Computed values

| crystal | symmetry | method | net magnetic moment [μB/formula unit] |
|---|---|---|---|
| hexagonal ScRbCl3 | #194 | HSEsol | 0.00 |